Simulation summary

| crystal | symmetry | theory | result |
|---|---|---|---|
| Nb-Co-Al compound Nb₂CoAl₄ | Cm | HSE12s | unit-cell volume 218.3 Å³; number of atoms in the cell 14 |
| B20 CoSi | P213 | GFN1-xTB (tight binding) | unit-cell volume 91.92 Å³; number of formula units Z 4 |
| Mo-Ni compound MoNi₃ | P6₃/mmc | HSE06 | unit-cell volume 91.82 Å³; number of formula units Z 2 |
| Sr-Pd-Zn compound SrPdZn₃ | I4mm | r2SCAN | unit-cell volume (Z = 2) 200.1 Å³ |
| manganese gallium silicide (MnGaSi) | P4/nmm | PBEsol | unit-cell volume 72.28 Å³; number of formula units Z 2 |
| Hf12CdPbGe4C6 | P-6 | r2SCAN | unit-cell volume 395.0 Å³; number of atoms in the cell 24; volume per atom 16.46 Å³ |
| yttrium indium aluminum nitride (YIn₂AlN₄) | P2/m | LDA | unit-cell volume 94.46 Å³; number of atoms in the cell 8 |
| magnesium copper oxide (MgCuO₂) | P4/mmm | BLYP | unit-cell volume (4 atoms) 43.20 Å³ |